Calculated properties

Task: estimate the r²SCAN result for Ca4CuZn (P4/mmm).
Answer: unit-cell volume 176.1 Å³ and number of formula units Z 1

Task: estimate the GGA-PBE result for In3NiSn (Cm).
Answer: unit-cell volume 236.5 Å³ and number of atoms in the cell 10

Q: What does r²SCAN give for zirconium vanadium nitride (ZrV2N) (Cmmm, #65)?
A: The unit-cell volume is 107.1 Å³ and the number of atoms in the cell is 8.

Task: estimate the rVV10 result for C10H8I2N2Pt (C2/c, #15).
Answer: unit-cell volume (Z = 4) 1180 Å³ and volume per atom 12.82 Å³

Q: What does PET-OMat-S (machine-learned potential) give for indium gallium nitride (InGaN2) (P-4m2, #115)?
A: The unit-cell volume is 55.25 Å³ and the number of formula units Z is 1.

Task: estimate the GGA-PBE result for Pb3S2Se (P-3m1, #164).
Answer: unit-cell volume (Z = 1) 171.2 Å³

Q: What does WC give for intermetallic Sr4Zn (I4/mmm, #139)?
A: The unit-cell volume is 383.2 Å³, the number of atoms in the cell is 10 and the volume per atom is 38.32 Å³.

Task: estimate the r2SCAN+rVV10 result for strontium cadmium zinc selenide (SrCd11Zn4Se16) (I-42m, #121).
Answer: unit-cell volume (Z = 2) 1754 Å³ and volume per atom 27.40 Å³

Task: estimate the rev-vdW-DF2 result for gallium nitride (GaN) (P63/mmc, #194).
Answer: unit-cell volume (Z = 2) 63.24 Å³

Task: estimate the DFT-LDA result for PdNiSi (P4/nmm).
Answer: unit-cell volume (6 atoms) 73.05 Å³

Task: estimate the HSE result for Cu2Ca2SbAs (P-6m2, #187).
Answer: unit-cell volume 131.6 Å³ and number of formula units Z 1

Task: estimate the GGA-PBEsol result for hafnium zirconium vanadium oxide (Hf2ZrVO8) (Cmmm, #65).
Answer: unit-cell volume 282.5 Å³ and number of atoms in the cell 24

Q: What does r2SCANh give for Mg2SbN3 (P42/mnm, #136)?
A: The unit-cell volume (Z = 4) is 335.3 Å³ and the volume per atom is 13.97 Å³.

Q: What does r2SCAN+D4 give for ScTeBr (Pmmn, #59)?
A: The unit-cell volume (Z = 2) is 184.0 Å³.

Q: What does r²SCAN give for HgCsAsO4 (P-1, #2)?
A: The unit-cell volume (Z = 2) is 276.2 Å³.

Task: estimate the GGA-PBE result for Si5Ge3 (P-43m, #215).
Answer: unit-cell volume 173.4 Å³ and number of formula units Z 1

Task: estimate the DFT-LDA result for titanium nickel boride (TiNi2B) (Fm-3m, #225).
Answer: unit-cell volume 159.9 Å³ and number of formula units Z 4

Q: What does HSE give for Ba2SrLa4O9 (R3)?
A: The unit-cell volume (hexagonal axes, 48 atoms) is 920.4 Å³.

Q: What does PET-OMat-S+D3(BJ) (machine-learned potential) give for titanium oxide (TiO2) (P42/nmc, #137)?
A: The unit-cell volume (6 atoms) is 59.13 Å³.

Q: What does MACE-MPA-0 (machine-learned potential) give for rubidium manganese chloride (Rb2MnCl4) (I4/mmm, #139)?
A: The unit-cell volume (Z = 2) is 426.8 Å³ and the volume per atom is 30.48 Å³.

Task: estimate the MACE-MPA-0 (machine-learned potential) result for tin lead silicide (Sn5Pb4Si) (R3m, #160).
Answer: unit-cell volume (hexagonal axes) 1093 Å³, number of formula units Z 3 and volume per atom 36.44 Å³

Q: What does r²SCAN give for hafnium zinc antimonide (Hf5ZnSb3) (P63/mcm, #193)?
A: The unit-cell volume (Z = 2) is 364.5 Å³ and the volume per atom is 20.25 Å³.

Q: What does r²SCAN give for Zn2GeVAs4 (I-42m, #121) (remark: not the ground state)?
A: The unit-cell volume is 359.1 Å³ and the number of formula units Z is 2.

Task: estimate the r²SCAN result for zirconium palladium silicide (ZrPd5Si) (P4/mmm, #123).
Answer: unit-cell volume 109.7 Å³ and number of formula units Z 1

Task: estimate the PBE+U result for RbKVF6 (P21).
Answer: unit-cell volume 307.3 Å³, number of formula units Z 2 and volume per atom 17.07 Å³

Q: What does RPBE give for B3 AlAs?
A: The unit-cell volume is 192.3 Å³ and the number of formula units Z is 4.

Q: What does r²SCAN give for zirconium nitride (Zr3N4) (Pnma, #62)?
A: The unit-cell volume is 348.0 Å³ and the number of atoms in the cell is 28.

Q: What does r²SCAN give for La3TeO6Cl3 (P63/m, #176)?
A: The unit-cell volume (Z = 2) is 429.0 Å³.

Q: What does r²SCAN give for LaTeF (P4/nmm, #129)?
A: The unit-cell volume (Z = 2) is 141.9 Å³.

Q: What does r2SCAN+rVV10 give for SbICl2 (P-1, #2)?
A: The unit-cell volume (Z = 2) is 278.5 Å³.

Q: What does AM05 give for TaCu3S3Te (R3m, #160)?
A: The unit-cell volume (hexagonal axes, Z = 3) is 516.4 Å³ and the volume per atom is 21.52 Å³.

Q: What does r²SCAN give for intermetallic W2Ru5Cu (Amm2, #38)?
A: The unit-cell volume (16 atoms) is 221.0 Å³ and the volume per atom is 13.81 Å³.